DFT results

When TiAg (space group Pm-3m) is calculated with r2SCAN (remark: doubtful; another spin order may be lower), the M_tot is 1.29 μB per formula unit.

We ran PBE on tetragonal Fe3Pt2Co3 (space group P-4m2, no. 115) (remark: another spin order may be lower) and found that its M_tot is 14.13 μB per formula unit.

We ran r²SCAN+rVV10 on Cs3RbPb2Sn2 (space group Cc) and found that its M_tot is 0.00 μB per formula unit.

We ran r2SCAN on Li6ZnO4 (space group Cmcm) and found that its M_tot is 0.00 μB per formula unit.

When tetragonal IrPtRu2Ni4Si4 (space group I4mm, no. 107) is calculated with PBEsol+SOC, the M_tot is 0.46 μB per formula unit.

When triclinic Ir2O3F (space group P-1, no. 2) is calculated with r2SCAN (remark: the magnetic order is undecided), the M_tot is 0.00 μB per formula unit.

We ran r²SCAN+rVV10 on orthorhombic Ta5Se11 (space group Cmcm, no. 63) and found that its M_tot is 0.00 μB per formula unit.

When Y3Si2 (space group P4/mbm) is calculated with PBE, the M_tot is 0.00 μB per formula unit.

We ran WC on CdMnO3 (space group I4/mcm) (remark: not the ground state) and found that its M_tot is 3.0 μB per formula unit.

When tetragonal V4Fe4Co (space group I4/mmm, no. 139) is calculated with PBEsol (remark: doubtful: it relaxed to a cell whose proportions differ from the given one's by over 8%; another spin order may be lower), the M_tot is 1.40 μB per formula unit.

When tetragonal In4SnTeI4 (space group I4, no. 79) is calculated with r²SCAN+rVV10, the M_tot is 0.00 μB per formula unit.

We ran r2SCAN on tetragonal Pd4NiAu (space group P4/mmm, no. 123) (remark: doubtful; another spin order may be lower) and found that its M_tot is 2.04 μB per formula unit.

We ran r²SCAN+rVV10 on monoclinic In3W2O4 (space group P2_1/m, no. 11) and found that its M_tot is 0.00 μB per formula unit.

We ran r2SCAN on tetragonal Cs2MgCl4 (space group I4/mmm, no. 139) and found that its M_tot is 0.00 μB per formula unit.

When hexagonal Zr5Sn3B (space group P6_3/mcm, no. 193) is calculated with r2SCAN, the M_tot is 0.00 μB per formula unit.

When SrAg2SiS4 (space group I222) is calculated with r2SCAN, the M_tot is 0.00 μB per formula unit.

When triclinic Hf7N8 (space group P-1, no. 2) is calculated with r2SCAN, the M_tot is 0.00 μB per formula unit.

We ran RPBE on monoclinic FeTe2O5Br (space group P2_1/c, no. 14) (remark: it relaxed far from the starting structure; in its own antiferromagnetic order) and found that its M_tot is 0.00 μB per formula unit.

We ran r2SCAN on Fe2Ni9Ge (space group P4/mmm) (remark: another spin order may be lower) and found that its M_tot is 11.51 μB per formula unit.

We ran r2SCAN on monoclinic Ti3VSi4 (space group Pm, no. 6) and found that its M_tot is 0.00 μB per formula unit.

We ran r²SCAN+rVV10 on orthorhombic PaOClF2 (space group Pnma, no. 62) and found that its M_tot is 0.00 μB per formula unit.

When cubic AgPt3O4 (space group Pm-3n, no. 223) is calculated with r2SCAN, the M_tot is 0.00 μB per formula unit.

We ran PBEsol on cubic Ni2TiIn (space group Fm-3m, no. 225) and found that its M_tot is 0.00 μB per formula unit.

When orthorhombic Co2RuO4 (space group Imma, no. 74) is calculated with PBE (remark: other calculations of this phase find no net moment), the M_tot is 2.67 μB per formula unit.